DFT results

triclinic Bi₈O₂₈PtSi₇ (space group P1, #1) by r²SCAN → volume 13.9 Å3/atom
orthorhombic Co₂Hf₂Nb (space group Immm, #71) by r²SCAN → volume 16.4 Å3/atom
monoclinic As₂Se₂Te (space group C2/m, #12) by r2SCAN+rVV10 → volume 26.1 Å3/atom
rhombohedral Ge₇S₂SeTe₄ (space group R3m, #160) by PBEsol → volume 23.4 Å3/atom